Calculated properties

Cd2MgSe3 (space group Imm2, #44); DFT-HSE06; unit-cell volume (Z = 2): 336.4 Å³; volume per atom: 28.03 Å³
CdPO3 (space group R3, #146); PBE+D3; cell volume V (hexagonal axes, 30 atoms): 477.5 Å³
Mg3SiTe (space group Pm-3m, #221); DFT-r2SCAN; volume of the unit cell: 126.4 Å³; number of atoms in the cell: 5
HgSe (mercury(II) selenide) (space group Cmc2_1, #36); DFT-PBEsol; volume of the unit cell (8 atoms): 230.9 Å³
Al2MgBa (space group C2/m, #12); DFT-r2SCAN; unit-cell volume: 238.6 Å³; number of formula units Z: 2
NH4SbS2 (space group C2/c, #15); r2SCAN+rVV10; volume of the unit cell: 488.3 Å³; number of atoms in the cell: 32
CoNiCu (space group C2); EAM (force field); unit cell volume (12 atoms): 135.1 Å³; volume per atom: 11.26 Å³
TlNaSe2 (space group I4/mcm, #140); HSE06+D3; cell volume V (16 atoms): 384.5 Å³
VTa2HfS8 (space group P2/m, #10); rVV10; conventional cell volume: 243.9 Å³; number of formula units Z: 1
Al6CuNi3 (space group P3m1, #156); EAM (force field); unit-cell volume (10 atoms): 158.0 Å³; volume per atom: 15.80 Å³
chalcopyrite silver indium ditelluride; SevenNet-0 (machine-learned potential); cell volume: 563.5 Å³; number of formula units Z: 4
TiP-type hafnium monophosphide; SCAN; volume of the conventional unit cell: 141.9 Å³; number of atoms in the cell: 8; volume per atom: 17.74 Å³
fcc elemental ruthenium; DFT-PBE; unit-cell volume (4 atoms): 55.81 Å³
Pb4Cs4Br11Cl (space group Pm, #6); PET-OMAD-S+D3(BJ) (machine-learned potential); volume of the unit cell: 679.3 Å³; number of formula units Z: 1; volume per atom: 33.96 Å³
SnSi7 (space group P-4m2, #115); DFT-PBEsol; unit cell volume: 175.6 Å³; number of formula units Z: 1
ZB indium monophosphide; WC; unit cell volume: 202.7 Å³; number of formula units Z: 4
Sr4As (space group Pm-3m); DFT-r2SCAN; volume of the conventional unit cell: 238.0 Å³; number of formula units Z: 1
ZnCuLiMg (space group F-43m, #216); DFT-PBEsol; unit-cell volume: 236.1 Å³; number of atoms in the cell: 16
SnSi3S8 (space group P-4, #81); PET-OMAD-S (machine-learned potential); volume of the conventional unit cell: 278.4 Å³; number of formula units Z: 1
Ga3ZnBa (space group I4mm, #107); DFT (LDA); conventional cell volume (Z = 2): 206.4 Å³
YLaO2H2 (space group P-4m2, #115); DFT-PBEsol; unit cell volume: 160.1 Å³; number of formula units Z: 2
ZnPb3Ge3Si2O14 (space group P321, #150); DFT-r2SCAN; unit-cell volume (Z = 1): 303.6 Å³
NbPBr (space group P3m1, #156); rev-vdW-DF2; unit cell volume (3 atoms): 64.24 Å³
NbPd2 (space group Immm); DFT-r2SCAN; unit cell volume (6 atoms): 93.47 Å³
hcp palladium; SevenNet-l3i5 (machine-learned potential); unit-cell volume: 31.01 Å³; number of atoms in the cell: 2; volume per atom: 15.50 Å³
Al3Ni2Ru3Ti2 (space group P4mm, #99); PET-OMat-S (machine-learned potential); volume of the unit cell (10 atoms): 135.0 Å³; volume per atom: 13.50 Å³
Al4Cu6NiCo (space group C2/m, #12); DFT-r2SCAN; unit-cell volume: 301.3 Å³; number of atoms in the cell: 24
Pt8Ir3Co (space group C2/m, #12); HISS (remark: doubtful); cell volume V: 355.4 Å³; number of atoms in the cell: 24
Cu3Te2 (space group P-3m1, #164); rMS-RPBEl; cell volume (5 atoms): 95.57 Å³
ZrTa3C4 (space group Pm-3m); DFT-PBEsol; unit cell volume: 90.68 Å³; number of formula units Z: 1
LaPd4B (space group P6/mmm); DFT-r2SCAN; cell volume V (Z = 2): 198.6 Å³
CsPt2Cd3 (space group Cmcm); DFT-r2SCAN; unit cell volume: 612.2 Å³; number of atoms in the cell: 24